Simulation summary

1. Pmmn RuB2(110) on P4/nmm AgLaOS(001): r2SCAN+rVV10 with HSE06 band edges (remark: this method failed a lab check: a barrier's change between two metals on one substrate) barrier height ΦBn 2.03 eV, barrier height ΦBp 0.36 eV
2. Sr2YWO6 [C2/m]: r2SCAN+U hull distance 17 meV/atom, theoretical density 6.44 g/cm3